With r2SCAN, we obtain for ScNbMo14 intermetallic (space group Cmmm, orthorhombic) a permittivity at 633 nm (ε1) of -4.6 and a permittivity at 633 nm (ε2) of 30.
With r2SCAN, we obtain for lutetium cadmium sulfide (Lu2CdS4) (space group Fd-3m, cubic) a field gradient Vzz (Lu) of -0.84 ×10²¹ V/m², a field gradient's asymmetry (Lu) of 0.00, a quadrupole coupling size (Lu) of 71.0 MHz, a highest NQR line (Lu) of 15.2 MHz, a field gradient Vzz (Cd) of 0.00 ×10²¹ V/m² and a field gradient Vzz (S) of 5.36 ×10²¹ V/m².
With r2SCAN, we obtain for C on O's site next to interstitial H in α-quartz SiO2 (space group P3221) a transition level above valence band (+1/0) of 0.75 eV and a transition level above valence band (0/-1) of 4.33 eV.
With r2SCAN, we obtain for Li2RhO2F (space group P-3m1) an energy of formation of -2.04 eV per atom.